C5 O1 Ti6 (C2/m) by r2SCAN → colour CIELAB (L*) 69, colour CIELAB (a*) -1, colour CIELAB (b*) -5, colour CIELAB (C*) 5
Au1 Cu3 Y4 (Pmm2) by r2SCAN → colour CIELAB (L*) 81, colour CIELAB (a*) 1, colour CIELAB (b*) 13, colour CIELAB (C*) 13
Ga2 La1 Pd2 (P4/nmm) by r2SCAN → colour CIELAB (L*) 82, colour CIELAB (a*) 0.00, colour CIELAB (b*) 14, colour CIELAB (C*) 14
Y2Pt3CuSn4 (P-4m2) by r2SCAN → colour CIELAB (L*) 74, colour CIELAB (a*) 0.00, colour CIELAB (b*) 2, colour CIELAB (C*) 2
Ga1 Nb2 Pt1 (Pmmm) by r2SCAN → colour CIELAB (L*) 80, colour CIELAB (a*) -1, colour CIELAB (b*) 0.00, colour CIELAB (C*) 1
Ga1 Zr3 (I4/mmm) by r2SCAN → colour CIELAB (L*) 79, colour CIELAB (a*) 0.00, colour CIELAB (b*) -1, colour CIELAB (C*) 1
Ge2 Rh3 Ti1 (P6<sub>3</sub>/mmc) by r2SCAN → colour CIELAB (L*) 80, colour CIELAB (a*) -1, colour CIELAB (b*) -3, colour CIELAB (C*) 3
La1 Sb1 Se1 (Imm2) by r²SCAN+rVV10 → colour CIELAB (L*) 63, colour CIELAB (a*) -2, colour CIELAB (b*) 2, colour CIELAB (C*) 3
Ag4 Al4 Sr3 (I-43m) by r2SCAN → colour CIELAB (L*) 82, colour CIELAB (a*) -3, colour CIELAB (b*) 3, colour CIELAB (C*) 4
As1 N2 Si1 Ti4 (P-6m2) by r2SCAN → colour CIELAB (L*) 81, colour CIELAB (a*) 1, colour CIELAB (b*) 3, colour CIELAB (C*) 4
MgZnIn14 (P4/mmm) by r2SCAN → colour CIELAB (L*) 96, colour CIELAB (a*) 0.00, colour CIELAB (b*) 0.00, colour CIELAB (C*) 0.00
PtPb2 (I4/mcm) by r2SCAN → colour CIELAB (L*) 84, colour CIELAB (a*) 0.00, colour CIELAB (b*) 3, colour CIELAB (C*) 3
La3TiP5 (P63/mcm) by r2SCAN → colour CIELAB (L*) 73, colour CIELAB (a*) 3, colour CIELAB (b*) 0.00, colour CIELAB (C*) 3
HfRuAl5 (P4/mmm) by r2SCAN → colour CIELAB (L*) 77, colour CIELAB (a*) 1, colour CIELAB (b*) 9, colour CIELAB (C*) 9
Ag2 As2 Sr1 (P4/nmm) by r2SCAN → colour CIELAB (L*) 64, colour CIELAB (a*) -3, colour CIELAB (b*) -4, colour CIELAB (C*) 5
Cu2 Ho1 Si2 (I4/mmm) by r2SCAN → colour CIELAB (L*) 75, colour CIELAB (a*) 6, colour CIELAB (b*) 1, colour CIELAB (C*) 6
La3PtTe2 (I4/mmm) by r²SCAN+rVV10 → colour CIELAB (L*) 55, colour CIELAB (a*) 4, colour CIELAB (b*) -10, colour CIELAB (C*) 10
Bi1 In5 Mg2 (Pbam) by r2SCAN → colour CIELAB (L*) 93, colour CIELAB (a*) 0.00, colour CIELAB (b*) 0.00, colour CIELAB (C*) 0.00
V2In (I4/mmm) by r2SCAN → colour CIELAB (L*) 79, colour CIELAB (a*) 1, colour CIELAB (b*) -1, colour CIELAB (C*) 1
Ca1 Cu2 Mg4 (Cmmm) by r2SCAN → colour CIELAB (L*) 91, colour CIELAB (a*) -1, colour CIELAB (b*) 8, colour CIELAB (C*) 8
Ge4 Pt1 Rh2 (C2/m) by r2SCAN → colour CIELAB (L*) 76, colour CIELAB (a*) 1, colour CIELAB (b*) 2, colour CIELAB (C*) 3
Au1 Rh1 Te2 (R-3m) by r²SCAN+rVV10 → colour CIELAB (L*) 72, colour CIELAB (a*) -1, colour CIELAB (b*) 1, colour CIELAB (C*) 1
In1 Mg1 Pd1 Zn1 (Pmmm) by r2SCAN → colour CIELAB (L*) 87, colour CIELAB (a*) 3, colour CIELAB (b*) 3, colour CIELAB (C*) 5
Co1 Fe1 (Imma) by r2SCAN → colour CIELAB (L*) 76, colour CIELAB (a*) 1, colour CIELAB (b*) 0.00, colour CIELAB (C*) 1